Computed values

formula, space group, theory, remark, result
Ga1 Ge3 Ni4, "Pmc21, #26", DFT-r2SCAN, -, total spin moment 0.00 μB per formula unit
F6 Ge1 K2 Mn1, "R-3, #148", mBJ, other calculations of this phase find no net moment, total spin moment per formula unit 5.0 μB
S4 V1 W1, "P-6m2, #187", DFT-PBEsol, another spin order may be lower, magnetic moment 0.66 μB/formula unit
Ag3 Mn1, "P4/mmm, #123", SOGGA, -, M_tot 0.00 μB per formula unit
Cs2LiHfSb2, Ibam, r2SCAN+rVV10, -, total spin moment per formula unit 0.00 μB
Ti7N8, Fm-3m, DFT-PBE, -, magnetic moment 0.00 μB per formula unit
Zr2TiSi2, P4/mbm, DFT-r2SCAN, -, net magnetic moment 0.00 μB per formula unit
C2 Cr3 Fe3 Ni2, "P-4m2, #115", DFT-PBEsol, doubtful; another spin order may be lower, magnetic moment per formula unit 5.73 μB